Computed values

C5H9N2O8Sm in No. 20 | r²SCAN+rVV10 | electron effective mass m* 6.70 m_0